DFT results

DFT-PBE gives In₆NSb₅ [P4̄m2] a unit cell volume of 386.2 Å³ and a number of atoms in the cell of 12. PET-OMat-S (machine-learned potential) predicts that Ir₂GeSi [P2₁/m] has a unit cell volume of 122.5 Å³ and a number of formula units Z of 2. r2SCAN+rVV10 gives Sc₄Se₃S₂ [C2/m] a unit cell volume (18 atoms) of 382.3 Å³ and a volume per atom of 21.24 Å³. DFT-r2SCAN predicts that SrEu₂PdO₅ (strontium europium palladium oxide) [P4/mbm] has a unit cell volume (Z = 2) of 252.9 Å³ and a volume per atom of 14.05 Å³.